Computed values

[r²SCAN+rVV10] FeCo7 [Fm-3m]: unit cell volume = 346.9 Å³, number of atoms in the cell = 32